When tetragonal Ga₂SiS [I4̄2d, no. 122] is calculated with r²SCAN with spin–orbit coupling, the σ/τ (undoped, 900 K) is 0.00078 ×10¹⁸ per Ω m s.